IrMgTlZr in #216 by DFT (PBEsol) -> elastic stiffness coefficient c44 79.36 GPa, isotropic Poisson ratio (VRH) 0.384
VNiGa in P-62m by DFT (r2SCAN) -> mean atoms-in-molecules (AIM) charge on V 0.95 e, mean atoms-in-molecules (AIM) charge on Ni -0.74 e, mean atoms-in-molecules (AIM) charge on Ga -0.21 e
Al4Pd2Rh in #65 by DFT (r2SCAN) -> perceptual lightness L* 81, a* -3, CIE b* 17, CIELAB chroma 18
N3WY in #15, hole carriers by r2SCAN with spin–orbit coupling -> maximum power factor divided by relaxation time at 300 K 5.6 ×10¹⁰ W/(m K² s), maximum power factor divided by relaxation time at 600 K 13 ×10¹⁰ W/(m K² s), maximum power factor divided by relaxation time at 900 K 22 ×10¹⁰ W/(m K² s)
Mn2O9Sr3Ti in #164 by r2SCAN+U -> band-gap shift per unit pressure 30.4 meV/GPa, calculated bandgap volume deformation potential α_V -5.73 eV, calculated a_V (lowest direct gap) -6.03 eV, d ln M/d ln V 0.47, B 188 GPa
La2O4Sr in #63, electron carriers by HSE06 with spin–orbit coupling -> maximum power factor divided by relaxation time at 300 K 4.4 ×10¹⁰ W/(m K² s), maximum power factor divided by relaxation time at 600 K 12 ×10¹⁰ W/(m K² s), maximum power factor divided by relaxation time at 900 K 21 ×10¹⁰ W/(m K² s)
Mg5Pt2Sr in #71 by DFT (r2SCAN) -> mean atoms-in-molecules (AIM) charge on Sr 1.38 e, mean atoms-in-molecules (AIM) charge on Mg 1.27 e, mean atoms-in-molecules (AIM) charge on Pt -3.87 e
HfW in #227 by hybrid DFT (HSE06) -> formation enthalpy 0.24 eV/atom